Calculated properties

Q: What does r²SCAN give for LiCrVF6 (P42nm, No. 102)?
A: The crystal density is 3.73 g/cc, the energy relative to competing phases is -8 meV per atom and the cohesive energy is 4.80 eV atom⁻¹.

Task: estimate the r²SCAN result for Ba2NiF6 (I4/mmm).
Answer: crystal density 5.56 g/cc, energy relative to competing phases -2 meV per atom and cohesive energy 5.11 eV atom⁻¹

When LuGaO3 (phase not stated) is measured, the density is 8.8 g/cm³.
Task: estimate the r²SCAN result for LuGaO3 (P63/mmc, No. 194).
Answer: crystal density 8.092 g/cc, mean nearest-neighbour distance 1.989 Å, lattice parameter a 3.442 Å, c lattice constant 11.71 Å and ⟨d⟩ from the Ga site to its 5 NNs 1.956 Å

Q: What does PBEsol give for TaMo (P4/nmm, No. 129)?
A: The crystal density is 14.04 g/cc, the mean nearest-neighbour distance is 2.745 Å, the lattice parameter a is 3.184 Å, the c lattice constant is 6.462 Å and the ⟨d⟩ from the Ta site to its 8 NNs is 2.798 Å.